Calculations on electrons in leiteite zinc metaarsenite with HSE06 + spin-orbit coupling yield a thermopower at 300 K for a doping level of 1e+18 cm⁻³ of -601 μV/K, a thermopower at 300 K for a doping level of 1e+19 cm⁻³ of -403 μV/K, a thermopower at 300 K for a doping level of 1e+20 cm⁻³ of -208 μV/K and a thermopower at 300 K for a doping level of 1e+21 cm⁻³ of -58 μV/K.
Calculations on holes in Na2U2SiO8F2 (space group I41/amd) with r²SCAN + spin-orbit coupling yield a thermopower at 300 K for a doping level of 1e+18 cm⁻³ of 568 μV/K, a thermopower at 300 K for a doping level of 1e+19 cm⁻³ of 371 μV/K, a thermopower at 300 K for a doping level of 1e+20 cm⁻³ of 185 μV/K and a thermopower at 300 K for a doping level of 1e+21 cm⁻³ of 56 μV/K.
Calculations on holes in orthorhombic zirconium copper germanide Zr2CuGe4 (space group Cmcm) with r²SCAN + spin-orbit coupling (remark: The undoped crystal's own electrons and holes change the coefficient by 10 μV/K or more up to 10²¹ per cm³ at 300 K, up to 10²¹ at 600 K and up to 10²¹ at 900 K, and the second set's often at heavier doping and lower temperature too. Those values hang on the overlap, and on giving electrons and holes the same relaxation time) yield a thermopower at 300 K for a doping level of 1e+18 cm⁻³ of 6 μV/K, a thermopower at 300 K for a doping level of 1e+19 cm⁻³ of 6 μV/K and a thermopower at 300 K for a doping level of 1e+21 cm⁻³ of 0 μV/K.
With HSE06 + spin-orbit coupling, we obtain for electrons in orthorhombic barium yttrium oxide (space group Cmcm) a thermopower at 300 K for a doping level of 1e+18 cm⁻³ of -436 μV/K, a thermopower at 300 K for a doping level of 1e+19 cm⁻³ of -243 μV/K and a thermopower at 300 K for a doping level of 1e+20 cm⁻³ of -87 μV/K.